Simulation summary

| Formula | Symmetry | Theory | Computed E$_g$^dir [eV] |
|---|---|---|---|
| Bi4 I2 Ru1 | #87 | DFT-HSE06 | 1.11 |
| O6 Rb1 Sb1 Te1 | #74 | DFT-HSE06 | 3.16 |